DFT results

Calculations on MoGaO₃ [C2/c, monoclinic] with r2SCAN+U yield a vibrational entropy (50 K) of 5.5 J/(mol K), a vibrational entropy (100 K) of 22.0 J/(mol K), a vibrational entropy (200 K) of 60.5 J/(mol K), a vibrational entropy (298 K) of 94.0 J/(mol K), a vibrational entropy (600 K) of 167.5 J/(mol K) and a vibrational entropy (1000 K) of 228.0 J/(mol K).

With harmonic phonons (r2SCAN+U, with PBEsol+U's Born charges), we obtain for Ti₄O₅ [I4/m, tetragonal] a vibrational entropy at 298 K by r2SCAN+U of 147.6 J/(mol K), a harmonic heat capacity at 298 K by r2SCAN+U of 172.8 J/(mol K), a lowest phonon among the waves that double the cell (negative if imaginary) by r2SCAN+U of 105 cm⁻¹, a ratio of the lowest phonon gap's upper edge to its lower (1 if there is no gap) by r2SCAN+U of 1.05, a highest phonon at Γ without the LO shift by r2SCAN+U of 581 cm⁻¹ and a most imaginary phonon (negative, or 0 if there is none) by r2SCAN+U of 0 cm⁻¹.

With r2SCAN, we obtain for Hf₄GeAs [P4/mcc, tetragonal] an energy above hull of 19 meV/atom, a cohesive energy of 6.16 eV/atom, a states at Fermi level of 0.34 per eV per atom, an unenhanced Sommerfeld coefficient of 4.80 mJ/(mol K²), a density of 12.5 g/cm³ and a formation energy with spin-orbit coupling of -0.792 eV/atom.

Calculations on rock-salt ScAs [Fm-3m] with r2SCAN yield an energy above hull of 0.0 meV/atom, a cohesive energy of 5.04 eV/atom, a states at Fermi level of 0.11 per eV per atom, an unenhanced Sommerfeld coefficient of 0.50 mJ/(mol K²) and a density of 4.85 g/cm³. When ScAs (Fm-3m) is measured, the cohesive energy is 945 kJ/mol (heats of formation).

Calculations on Zn₉NiMn₂ [P1̄, triclinic] with r2SCAN yield an energy above hull of 70 meV/atom, a cohesive energy of 2.10 eV/atom, a states at Fermi level of 0.31 per eV per atom, an unenhanced Sommerfeld coefficient of 8.6 mJ/(mol K²) and a density of 7.69 g/cm³.

With r2SCAN, we obtain for Al₂CoRh [Fm3̄m, cubic] a lowest optical phonon at the zone centre (negative if imaginary) of 229.7 cm⁻¹, a mean linear thermal expansion coefficient at 300 K of 8.445 10⁻⁶/K, a mean Grüneisen parameter at 300 K of 1.754, a heat capacity at constant pressure at 300 K of 89.08 J/(mol K) and an entropy at 298.15 K of 91.60 J/(mol K).

With r2SCAN, we obtain for Hf4CN [Imma] an energy above hull of 52 meV/atom, a cohesive energy of 7.34 eV/atom, a states at Fermi level of 0.61 per eV per atom, an unenhanced Sommerfeld coefficient of 8.70 mJ/(mol K²), a density of 12.91 g/cm³ and a formation energy with spin-orbit coupling of -1.030 eV/atom.

With r2SCAN, we obtain for LaTa2O6 [C2/m] an energy above hull of 87 meV/atom, a cohesive energy of 7.34 eV/atom, a states at Fermi level of 0.06 per eV per atom, an unenhanced Sommerfeld coefficient of 1.35 mJ/(mol K²), a density of 7.74 g/cm³ and a formation energy with spin-orbit coupling of -3.234 eV/atom.